Computed values

- CdCu₂S₃SeSi [Cm], at 300 K: r2SCAN meta-GGA frequency below which heat is carried (50%) 31 cm-1, frequency below which heat is carried (90%) 59 cm-1
- CaRuO3 [Pnma], at 600 K: r2SCAN meta-GGA frequency below which heat is carried (50%) 86 cm-1, frequency below which heat is carried (90%) 227 cm-1
- Nb₂Se [C2/m], at 600 K: r2SCAN meta-GGA frequency below which heat is carried (50%) 70 cm-1, frequency below which heat is carried (90%) 147 cm-1
- As₄CdGe₂Mg [I4̄], at 300 K: r2SCAN+rVV10 frequency below which heat is carried (50%) 33 cm-1, frequency below which heat is carried (90%) 96 cm-1